crystal, symmetry, functional, remark, "mixing enthalpy (reference states: Pt and Au, both in space group Fm-3m) [meV atom⁻¹]"
L12 PtAu3, Pm-3m, PBE, doubtful: it includes the strain energy of another functional's geometry, 39.98